Compound & Space group & Theory & Conventional cell volume (12 atoms) [Å³] \\
\hline
PtNi5Si6 & Pmm2 & WC & 143.1 \\